1. CdCl2-type CdBr2: PBE+D3(BJ) volume of the conventional unit cell (hexagonal axes, 9 atoms) 260.9 Å³, volume per atom 28.99 Å³
2. RbCoF3 (Pm-3m): HSE06+D3 volume of the conventional unit cell 69.25 Å³, number of atoms in the cell 5
3. Cd2MgS3 (Cmc2_1, no. 36): PET-OMAD-S+D3(BJ) (machine-learned potential) volume of the conventional unit cell 558.2 Å³, number of formula units Z 4, volume per atom 23.26 Å³
4. C14 Mn2Nb: optB88-vdW volume of the conventional unit cell (12 atoms) 157.7 Å³, volume per atom 13.14 Å³